DFT results

## KPbF<sub>3</sub> in R3c, no. 161
r2SCAN meta-GGA results
formation energy: -2.70 eV atom⁻¹

## MoPo<sub>3</sub>O<sub>9</sub> in R-3, no. 148
r2SCAN+rVV10 results
mass density: 8.17 g/cc
energy above the convex hull of competing phases: 53 meV atom⁻¹
energy of cohesion: 4.39 eV atom⁻¹

## RbSnBr<sub>3</sub> in R3c, no. 161
r2SCAN+rVV10 with independent particles and HSE06's gap, where absorption reaches 1 per μm results
optical absorption edge taken at α = 1 μm⁻¹: 2.73 eV

## GeSi<sub>31</sub> in I-43m, no. 217, (211)-oriented surface
r2SCAN meta-GGA results
surface formation energy: 1.59 J m⁻²